DFT results

Formula & Symmetry & System & Theory & Remark & Substitution energy [eV] \\
\hline
monoclinic Ge5Si6Sn & Pm & Al_Si center (site 4 of 6), 1-in-24 replacement & HSE06 & - & 0.74 \\
Sr2Pt3Sn & R-3m & K substituting for Sr, 1 in 8 & r²SCAN & - & 1.31 \\
orthorhombic cadmium stannate & - & Se_O center (5-fold site), 1-in-16 replacement & HSE06 & doubtful: it includes the strain energy of another functional's geometry & 2.89 \\
rhombohedral Al3LaPt4 & R-3m & Sn_Al center (8-fold site), 1-in-21 replacement & r2SCAN+SOC & doubtful: it includes the strain energy of another functional's geometry & 2.53 \\
Mo2V2S7Se & P1 & Br substituting for S (site 1 of 7), 1 in 14 & MS-PBEl & doubtful: it includes the strain energy of another functional's geometry & 0.00 \\
LiNbO3-type zinc metatitanate & - & Mo_Ti center, 1-in-8 replacement & r2SCAN-L & doubtful: it includes the strain energy of another functional's geometry & 4.28 \\
trigonal NbSe6Te2W3 & P3m1 & Bi_Te center (site 1 of 2), 1-in-6 replacement & rev-vdW-DF2 & doubtful: it includes the strain energy of another functional's geometry & 1.55 \\
Ti2GaN & P63/mmc & Zr substituting for Ti, 1 in 16 & PET-OMat-S (machine-learned potential) & - & 0.37 \\
2H-copper aluminum oxide & P63/mmc & Sc_Cu center, 1-in-8 replacement & MACE-MPA-0 (machine-learned potential) & - & -1.58 \\
Sr2PdNiAs4 & Pm & Cd substituting for Pd, 1 in 4 & SevenNet-0 (machine-learned potential) & - & 1.12 \\
HfTaS2Se2 & P3m1 & Te substituting for S (next to 3 Hf), 1 in 8 & r2SCAN+D3(BJ) & - & 1.70 \\
hexagonal C2PtTi3 & P63/mmc & Si_C center, 1-in-16 replacement & HSE06 & - & 4.00 \\
tetragonal Cu3Pt2 & P42/m & Au_Pt center, 1-in-12 replacement & HSE06 & - & 0.17 \\
monoclinic Co2CuMnN & P2/m & Ni_Cu center, 1-in-6 replacement & PBEsol & - & -0.08 \\
hexagonal vanadium diboride & - & Na_V center, 1-in-8 replacement & WC & doubtful: it includes the strain energy of another functional's geometry & 3.75 \\
monoclinic Pb4SSe2Te & P2/m & I_Te center, 1-in-4 replacement & HSE06 & doubtful: it includes the strain energy of another functional's geometry & 0.46 \\
cubic In7Pd3 & Im-3m & Sb_Pd center, 1-in-12 replacement & HSE06 & doubtful & 2.89 \\
majindeite (Mg2Mo3O8) & - & Cd_Mg center (6-fold site), 1-in-4 replacement & r²SCAN & doubtful: a label or description may not fit the structure that was computed & 3.43 \\
monoclinic IrNiSe4 & C2/m & Te_Se center (next to 2 Ir and 1 Ni), 1-in-24 replacement & BEEF-vdW & - & 0.16 \\